PBE run on GaAuTe2 in P4/nmm finished: cell volume = 198.9 Å³, number of atoms in the cell = 8, volume per atom = 24.86 Å³
r2SCAN+D3(BJ) run on B4N3As in P-6m2 finished: cell volume = 91.29 Å³, number of atoms in the cell = 8, volume per atom = 11.41 Å³